First-principles data

Compound & Symmetry & Case & Method & Remark & Result \\
\hline
Ag$_{3}$In$_{2}$(PO$_{4}$)$_{3}$ & C2/c & T = 300 K & r²SCAN & - & grain-interior phonon thermal conductivity parallel to a at 100 nm grain size 0.89 W m-1 K-1; lattice thermal conductivity κ$_{L}$ of an individual 100 nm crystallite along the b axis 0.72 W m-1 K-1; single-grain lattice thermal conductivity κ$_{l}$ (c axis, 100 nm grain) 0.83 W m-1 K-1 \\
CuNi2Se4 & Fd-3m & - & r²SCAN & - & Cu-site V$_{zz}$ 0.00 ×10²¹ V/m²; Ni-site V$_{zz}$ -1.82 ×10²¹ V/m²; quadrupole asymmetry parameter for nickel 0.00; Ni quadrupolar coupling constant C$_{Q}$ (absolute value) 7.12 MHz; highest zero-field quadrupole resonance frequency of the Ni nuclei 3.56 MHz; Se-site V$_{zz}$ 0.11 ×10²¹ V/m² \\
TaVMoRh & F-43m & - & PET-OMat-S (machine-learned potential) & - & frequency of the lowest Γ-point optical mode (negative values denote imaginary frequencies) 155.7 1/cm \\
SrPdF4 & I4/mcm & (100) surface & r²SCAN & - & E$_{surf}$ 0.5 J m⁻² \\
ordered Ga$_{0.2}$Al$_{0.8}$Sb & Imm2 & - & r²SCAN & - & constant-volume temperature coefficient of the bandgap at room temperature -0.35 meV/K; explicit (electron-phonon) part of the zero-point shift of E$_{g}$ -42 meV; constant-volume vibrational band-gap renormalisation at room temperature -122 meV \\
Ti$_{4}$Te$_{5}$ & C2/c & - & r2SCAN+rVV10 & - & formation energy from the elements -0.8 eV per atom \\
In3AlAs3Sb & Pmm2 & - & BEEF-vdW & - & frequency of the lowest Γ-point optical mode (negative values denote imaginary frequencies) 35.67 1/cm \\
TaS$_{2}$(0001)/NiSb$_{2}$(010) & - & - & r2SCAN+rVV10 & - & ideal work of separation 0.550 J m⁻²; shortest interfacial contact distance 2.62 Å; contact potential difference Φ(TaS$_{2}$) − Φ(NiSb$_{2}$) 1.48 eV \\
InGaSnF$_{6}$ & P3m1 & - & r2SCAN+rVV10 & - & energy spacing of the two uppermost valence bands 1.44 eV \\
Au$_{5}$CuBi$_{4}$ & I4 & - & LDA & - & density of electronic states g(E) within roughly 0.2 eV on either side of the Fermi level 0.432 states/eV per atom \\
BiSb$_{7}$Te$_{12}$ & C2/m & hydrogen at an interstitial site & r2SCAN+rVV10 with HSE06 band edges & - & (−/+) level relative to the valence band maximum 0.34 eV; (−/+) level's depth below the conduction band minimum 0.14 eV \\
C16H17NO3 & P-1 & - & r2SCAN+rVV10 & - & average QTAIM atomic volume of C 8.7 Å³; average QTAIM atomic volume of H 6.4 Å³; average QTAIM atomic volume of O 16.5 Å³; average QTAIM atomic volume of N 14.1 Å³ \\
MgF$_{2}$(100)/ZnCO$_{3}$(10-14) interface & - & - & r2SCAN+rVV10 with HSE06 band edges & - & ΔE$_{v}$ (MgF$_{2}$ relative to ZnCO$_{3}$) -2.97 eV; ΔE$_{c}$ (MgF$_{2}$ relative to ZnCO$_{3}$) 0.82 eV \\
TeSeO & P2$_{1}$/m & (001) surface plane, Se-terminated, with Te beneath & r2SCAN+rVV10 & - & directionally averaged tensile surface stress 0.4 N/m \\
ScCrPt$_{4}$Ga$_{2}$ & P4/mmm & - & r²SCAN & - & Sc-site V$_{zz}$ -1.55 ×10²¹ V/m²; quadrupole asymmetry parameter for scandium 0.00; Sc quadrupolar coupling constant C$_{Q}$ (absolute value) 8.27 MHz; highest zero-field quadrupole resonance frequency of the Sc nuclei 1.77 MHz; Cr-site V$_{zz}$ -2.91 ×10²¹ V/m²; quadrupole asymmetry parameter for chromium 0.00 \\
K$_{6}$S$_{2}$Se & I4/mmm & - & HSE06 & - & calculated smallest direct gap 3.253 eV \\
BiInSn$_{2}$Te$_{5}$ & Cmc2$_{1}$ & - & HSE06 & - & calculated band-gap energy 1.2 eV \\
LiFeSn$_{2}$O$_{6}$ & R3 & - & r²SCAN & not the ground state & formation energy from the elements -1.8 eV per atom \\
Sn4Ta4TeSe3 & I4mm & -2% biaxial strain in the (001) plane & r2SCAN+D3(BJ) & - & mean atomic volume 22 Å^3/atom \\
CrRh$_{4}$Ga$_{3}$ & R-3m & - & r²SCAN & - & electronic DOS at the Fermi energy 0.37 per eV per atom \\
P63/mmc V2AlC(10-10) on Pnma Nb2C(100) & - & - & r2SCAN+rVV10 & - & ideal work of separation 2.62 J m⁻²; shortest interfacial contact distance 2.04 Å; contact potential difference Φ(V$_{2}$AlC) − Φ(Nb$_{2}$C) 0.87 eV \\
KSbH$_{2}$Br$_{8}$ & P-1 & - & r2SCAN+rVV10 & - & K-site V$_{zz}$ -1.46 ×10²¹ V/m²; quadrupole asymmetry parameter for potassium 0.30; K quadrupolar coupling constant C$_{Q}$ (absolute value) 2.13 MHz; highest zero-field quadrupole resonance frequency of the K nuclei 1.08 MHz; Sb-site V$_{zz}$ 1.95 ×10²¹ V/m²; quadrupole asymmetry parameter for antimony 0.55 \\
YCl & R-3m & - & r2SCAN+D4 & - & barrier height for layer gliding 0.78 meV Å⁻²; sliding barrier ΔE$_{slide}$ (larger value if there are two inequivalent gaps) 0.78 meV Å⁻² \\
LiTl3Co2Cl8 & P-3m1 & - & HSE06 & - & calculated E$_{g}$^dir 4.30 eV; calculated band gap with SOC 4.18 eV \\